First-principles data

[PBEsol+DMFT] rhombohedral Nb2Ta5 in R-3m, no. 166: electronic specific heat coefficient = 23.023 mJ/(mol K²)
[PBEsol+DMFT] monoclinic TiPt in P2_1/m, no. 11: electronic specific heat coefficient = 4.684 mJ/(mol K²)
[PBEsol+DMFT] VAl2 in I4/mmm (remark: not the ground state): electronic specific heat coefficient = 21.528 mJ/(mol K²)
[PBEsol+DMFT] MoPt2Ag in P4/mmm, (110) surface, 3.9 Å film: electronic specific heat coefficient = 7.556 mJ/(mol K²)
[PBEsol+DMFT] rhombohedral WTi5ZrN7 in R3m, no. 160: electronic specific heat coefficient = 16.91 mJ/(mol K²)
[PBEsol+DMFT] Zr2MoAu in P4/mmm: electronic specific heat coefficient = 7.328 mJ/(mol K²)
[PBEsol+DMFT] tetragonal Fe2SSe in P4mm, no. 99: electronic specific heat coefficient = 8.720 mJ/(mol K²)
[PBEsol+DMFT] monoclinic BaPd2SnSb in P2_1/m, no. 11, (010) surface plane, 9.3 Å film: electronic specific heat coefficient = 9.790 mJ/(mol K²)
[PBEsol+DMFT] monoclinic VHg in P2_1/m, no. 11: electronic specific heat coefficient = 7.694 mJ/(mol K²)
[PBEsol+DMFT] C49 TiSi2 in Cmcm, no. 63, (110) surface plane, 6.8 Å film: electronic specific heat coefficient = 4.524 mJ/(mol K²)
[PBEsol+DMFT] VMn4Mo5 in P4/mmm: electronic specific heat coefficient = 63.83 mJ/(mol K²)
[PBEsol+DMFT] tetragonal WMoRu2 in P4/mmm, no. 123: electronic specific heat coefficient = 11.444 mJ/(mol K²)